## Al3PtTiTa (P6_3mc, no. 186)
HSE results
remark: doubtful: it includes the strain energy of another functional's geometry
E_f: -0.72 eV/atom

## LaAl4AgS8 (R3m)
WC results
remark: doubtful: it includes the strain energy of another functional's geometry
E_f: -1.19 eV/atom

## scheelite zirconium orthogermanate
r²SCAN results
E_f: -2.80 eV/atom

## Cu6La3Ba3O14 (Fmm2, no. 42)
r²SCAN results
E_f: -2.13 eV/atom

## NH4CuCl3 (P-4m2)
r²SCAN results
E_f: -0.68 eV/atom

## La2AuTe (Cmcm)
r2SCAN+rVV10 results
E_f: -1.29 eV/atom

## C15H14O6 (P2_1, no. 4)
r2SCAN+rVV10 results
E_f: -0.25 eV/atom

## SrAuSi (P-6m2)
rev-vdW-DF2 results
E_f: -0.67 eV/atom